Computed values

C2 Hf1 Si1 (P6$_{3}$mc, no. 186) by DFT (r2SCAN) => lowest ω$_{opt}$(Γ) (< 0 if imaginary) 51.37 cm⁻¹, average linear CTE at 300 K 3.057 ppm/K, linear thermal expansion coefficient perpendicular to the c axis at 300 K 5.430 ppm/K, linear thermal expansion coefficient parallel to the c axis at 300 K -1.691 ppm/K, average Grüneisen parameter at 300 K 0.748, heat capacity at 300 K under constant pressure 67.92 J/(mol K)
Ge2 Ir1 Pt1 Y1 (P4/nmm, no. 129) by DFT (r2SCAN) => energy above the ground-state hull 0.0 meV per atom, cohesive energy per atom 5.86 eV per atom, Fermi-level density of states 0.36 per eV per atom, bare Sommerfeld coefficient 4.25 mJ/(mol K²), mass density 11.46 g/cc, ΔH$_{f}$ (incl. SOC) -0.904 eV per atom
Cu2 Mg1 N4 W1 (I$\bar{4}$2m, no. 121) by PBEsol+DMFT => electronic heat capacity coefficient 10.392 mJ/(mol K²)
Ca2Ga3Si (Pmm2) by DFT (r2SCAN) => energy above the ground-state hull 1 meV per atom, cohesive energy per atom 3.47 eV per atom, Fermi-level density of states 0.25 per eV per atom, bare Sommerfeld coefficient 3.54 mJ/(mol K²), mass density 3.96 g/cc